## C7H5ClO3 (space group P21/c)
r2SCAN+rVV10 results
energy above hull: 192 meV/atom
cohesive energy: 5.16 eV/atom
density: 1.74 g/cm³

## MnRaF₅ (space group No. 19)
r2SCAN+U results
magnetisation: 0.44 T

## Pt₆Ca₂SiB (space group No. 166)
DFT-r2SCAN results
bulk modulus: 160 GPa

## In₂Co₂O₇ (space group No. 141)
r2SCAN+U results
electron mass (in the ab plane): 1.2 m_e
electron mass (along c): 0.71 m_e

## ScAlB₂O₆ (space group No. 148), absolute temperature 300 K
DFT-r2SCAN results
median free path (heat carriers): 45 nm
median speed (heat carriers): 5.1 km/s
median lifetime (heat carriers): 8.0 ps

## V6AlSb (space group Pm-3)
DFT-r2SCAN results
elastic constant (C11): 279 GPa
elastic constant (C12): 123 GPa
elastic constant (C44): 42.2 GPa

## CuCeS₂ (space group No. 14)
r2SCAN and PBEsol+U results
strongest infrared line: 188 cm-1
strongest infrared line's intensity: 463 km/mol
total infrared intensity: 1769 km/mol
highest polar longitudinal frequency: 307 cm-1

## NiMgAs₂O₇ (space group No. 14)
r2SCAN+U results
energy of formation: -1.77 eV/atom

## nickel(II) telluride (112̄0) surface (space group No. 160), thickness t = 10.3 Å
DFT-r2SCAN results
density of states within about 0.2 eV of the Fermi level: 0.516 states/eV per atom

## TaHf₂Se₆ (space group No. 148), isolated sheet, layer count 4
r2SCAN+D3(BJ) results
cleavage energy: 0.41 J/m2

## Au₃PSSe₃ (space group No. 8)
PBEsol+D3(BJ) results
calculated band gap: 0.00 eV

## Ni₂DyP₂ (space group No. 139)
DFT-r2SCAN results
shear modulus: 93.0 GPa
Young's modulus: 234 GPa
Poisson ratio: 0.26
density: 8.20 g/cm³
hydrostatic bulk modulus: 160 GPa
universal anisotropy index: 0.30

## Cs2KVBr6 (space group Fm-3m)
r2SCAN+U+rVV10 results
effective density of valence states at 300 K: 4e+20 per cm³
distance to the next valence band of its spin: 0.02 eV
distance to the valence top of the other spin: 0.27 eV

## calcium metaborate(I)
DFT-r2SCAN results
energy above hull: 22 meV/atom
cohesive energy: 6.60 eV/atom
density: 2.71 g/cm³
measured: density 2.7 g/cm³ (orthorhombic)

## TcCeSi (space group No. 62)
DFT-r2SCAN results
interband ε2 (3 eV): 17
interband ε2 (5 eV): 11

## GaHf₂N (space group No. 194)
DFT-r2SCAN results
mean interband ε2 from 800 to 2500 nm: 25